r²SCAN run on ReMnGe3 (Pnc2) finished: largest atomic moment = 3.07 μB, magnetisation = 0.30 T, size of the spin polarisation at Fermi level = 100 %, lead of parallel spins over the best other order = 68 meV per magnetic atom
r²SCAN run on Cr3SnC (Pm-3m) finished: largest atomic moment = 2.46 μB, magnetisation = 0.00 T, size of the spin polarisation at Fermi level = 0.0 %, lead of parallel spins over the best other order = -29.8 meV per magnetic atom
r2SCAN+rVV10 run on MoBr2Cl (Cmc21) finished: largest atomic moment = 1.66 μB, magnetisation = 0.00 T, lead of parallel spins over the best other order = -218 meV per magnetic atom
r2SCAN+rVV10 run on VN2Br2 (Immm) finished: largest atomic moment = 1.82 μB, magnetisation = 0.00 T, lead of parallel spins over the best other order = -131 meV per magnetic atom
r2SCAN+U run on CaCu3Co4O12 (Im-3) finished: largest atomic moment = 0.06 μB, magnetisation = 0.03 T, size of the spin polarisation at Fermi level = 32 %, lead of parallel spins over the best other order = 12 meV per magnetic atom
r²SCAN run on MnRh2S4 (Fd-3m) finished: largest atomic moment = 4.04 μB, magnetisation = 0.00 T, lead of parallel spins over the best other order = -66 meV per magnetic atom
r2SCAN+rVV10 run on FeS (Imm2) finished: largest atomic moment = 3.17 μB, magnetisation = 0.00 T, size of the spin polarisation at Fermi level = 0.0 %, lead of parallel spins over the best other order = -159.3 meV per magnetic atom; vs expt.: FeS (hexagonal): ordered moment 4 μB (for Fe, neutron diffraction)
r2SCAN+rVV10 run on TlFeI3 (Pnma) finished: largest atomic moment = 3.50 μB, magnetisation = 0.00 T, lead of parallel spins over the best other order = -8 meV per magnetic atom
r2SCAN+U run on NaLi2FeF6 (Fm-3m) finished: largest atomic moment = 4.07 μB, magnetisation = 0.00 T, lead of parallel spins over the best other order = -1 meV per magnetic atom
r2SCAN+rVV10 run on Ba2Mn2Sb2O (P63/mmc) finished: largest atomic moment = 3.67 μB, magnetisation = 0.00 T, lead of parallel spins over the best other order = -109 meV per magnetic atom
r2SCAN+rVV10 run on NaTiCl4 (Cmcm) finished: largest atomic moment = 0.79 μB, magnetisation = 0.00 T, lead of parallel spins over the best other order = -26.4 meV per magnetic atom
r²SCAN run on GdNi3Al2 (P6/mmm) finished: largest atomic moment = 7.09 μB, magnetisation = 0.94 T, size of the spin polarisation at Fermi level = 2 %, lead of parallel spins over the best other order = 4 meV per magnetic atom
r2SCAN+U run on Ba2CeReO6 (C2/m) finished: largest atomic moment = 1.24 μB, magnetisation = 0.00 T, lead of parallel spins over the best other order = -50 meV per magnetic atom
r2SCAN+rVV10 run on BaNi2F6 (P-31m) finished: largest atomic moment = 1.72 μB, magnetisation = 0.35 T, lead of parallel spins over the best other order = 0.0 meV per magnetic atom
r²SCAN run on LiMoF4 (C2/m) finished: largest atomic moment = 1.11 μB, magnetisation = 0.00 T, lead of parallel spins over the best other order = -157 meV per magnetic atom
r²SCAN run on Sc5Ga3 (Cmcm) finished: largest atomic moment = 0.09 μB, magnetisation = 0.02 T, size of the spin polarisation at Fermi level = 10 %, lead of parallel spins over the best other order = 0.0 meV per magnetic atom